Simulation summary

At the optB86b-vdW level, GaAlNaLiS₄ (No. 82) shows a unit cell volume of 343.0 Å³, a number of formula units Z of 2 and a volume per atom of 21.44 Å³.
According to rev-vdW-DF2, NiCl₂ (No. 164) has a cell volume (Z = 1) of 58.14 Å³ and a volume per atom of 19.38 Å³.
At the PET-OMAD-S (machine-learned potential) level, Al₂In₂AsSb₃ (No. 25) shows a cell volume of 240.3 Å³, a number of atoms in the cell of 8 and a volume per atom of 30.04 Å³.
At the r2SCAN level, Mg₅Sr (No. 191) shows a cell volume (6 atoms) of 167.3 Å³ and a volume per atom of 27.88 Å³.
According to r2SCAN, Y8C3Se3S (R-3m) has a unit cell volume (hexagonal axes) of 964.8 Å³, a number of atoms in the cell of 45 and a volume per atom of 21.44 Å³.
At the LDA level, MgSnO₂ (No. 99) shows a volume of the conventional unit cell of 67.29 Å³ and a number of formula units Z of 1.
At the r2SCAN+U level, Cs₂VOF₄·H₂O (No. 15) shows a unit cell volume (Z = 4) of 694.3 Å³.
At the r2SCAN level, NbMoCr2C2 (P4mm) shows a volume of the unit cell (6 atoms) of 67.23 Å³.
According to r2SCAN, SnPb (No. 166) has a cell volume (hexagonal axes, Z = 12) of 929.5 Å³.
According to r2SCAN, CrSnAgSe₃ (No. 63) has a unit cell volume (24 atoms) of 567.7 Å³ and a volume per atom of 23.65 Å³.
At the PBEsol level, TiHf (No. 221) shows a cell volume (2 atoms) of 38.16 Å³ and a volume per atom of 19.08 Å³.
At the WC level, AlCdAsS (No. 160) shows a unit-cell volume (hexagonal axes) of 286.2 Å³ and a number of atoms in the cell of 12.
According to r2SCAN+rVV10, SnMgBr₄ (No. 10) has a unit-cell volume of 181.1 Å³, a number of atoms in the cell of 6 and a volume per atom of 30.18 Å³.
According to r2SCAN, Zn₈Ba₃ (No. 71) has a unit cell volume of 557.0 Å³ and a number of atoms in the cell of 22.
According to PBEsol, CoTiBi₂O₆ (No. 225) has a unit cell volume (40 atoms) of 449.5 Å³.
At the r2SCAN level, Sc3Se (Cmcm) shows a unit cell volume (16 atoms) of 340.8 Å³.
At the MACE-MPA-0 (machine-learned potential) level, TiTaSi₂ (No. 65) shows a unit cell volume (8 atoms) of 121.1 Å³.
According to r2SCAN, TiV5Mn4 (P4/mmm) has a volume of the conventional unit cell (10 atoms) of 137.2 Å³.
At the MACE-MPA-0 (machine-learned potential) level, Li₃As (No. 194) shows a volume of the unit cell of 130.4 Å³ and a number of formula units Z of 2.
At the SevenNet-l3i5 (machine-learned potential) level, CuPtSb (F-43m) shows a unit cell volume (Z = 4) of 228.4 Å³.
At the r2SCAN level, Li2SrTa2O7 (Cmcm) shows a cell volume (Z = 4) of 564.0 Å³ and a volume per atom of 11.75 Å³.
According to PBEsol, Al₅CuMoLa (No. 5) has a conventional cell volume (Z = 2) of 291.1 Å³.
At the PBEsol+D3 level, PbCd₂S₃ (No. 119) shows a volume of the conventional unit cell (12 atoms) of 324.6 Å³.
At the PBEsol level, LaPtNi3Pd (Imma) shows a unit cell volume (24 atoms) of 370.5 Å³ and a volume per atom of 15.44 Å³.